Computed values

ordered AuTe₀.₅S₀.₅ (Cmc2₁, #36) by MACE-MPA-0 (machine-learned potential) -> lowest optical phonon at the zone centre (negative if imaginary) 19.96 cm⁻¹
Hf2TiSiC4 (P3m1) by SevenNet-l3i5 (machine-learned potential) -> lowest optical phonon at the zone centre (negative if imaginary) 54.79 cm⁻¹
YbCs₂Cl₄ (I4/mmm, #139) by DFT-PBEsol -> lowest optical phonon at the zone centre (negative if imaginary) 35.57 cm⁻¹
NiPd₃Fe₂ (C2/m, #12) by EAM (force field) -> lowest optical phonon at the zone centre (negative if imaginary) 95.10 cm⁻¹
Li2MgZnAs2 (P-4m2) by DFT (LDA) -> lowest optical phonon at the zone centre (negative if imaginary) 102.8 cm⁻¹
NiPd₉Sb₂ (P4/mmm, #123) by PET-OMat-S (machine-learned potential) -> lowest optical phonon at the zone centre (negative if imaginary) 59.35 cm⁻¹
TaNiCuZn (F-43m) by PET-OMat-S (machine-learned potential) -> lowest optical phonon at the zone centre (negative if imaginary) 152.6 cm⁻¹
ZnCd₆Te₇ (R3m, #160) by Stillinger-Weber (force field) -> lowest optical phonon at the zone centre (negative if imaginary) 20.97 cm⁻¹